Simulation summary

According to MACE-MPA-0 (machine-learned potential), NiCo4Pd3 (space group Pm) has a volume of the unit cell of 102.8 Å³, a number of atoms in the cell of 8 and a volume per atom of 12.84 Å³.

According to r2SCAN+U, Fe4CoMgO8 (space group R3m) has a unit-cell volume (hexagonal axes) of 446.9 Å³, a number of formula units Z of 3 and a volume per atom of 10.64 Å³.